DFT results

Crystal  Symmetry  Method  Result
Co4Sc5Si  P4/mmm  PBEsol+DMFT  electronic specific heat coefficient Cel/T 25.37 mJ/(mol K²)
Ag2RhIn  P4/mmm  r2SCAN  E above hull 108 meV/atom; cohesive energy per atom 3.54 eV per atom; electronic DOS g(EF) 0.22 per eV per atom; γ_band 2.12 mJ/(mol K²); crystallographic density Dx 10.65 g/cm3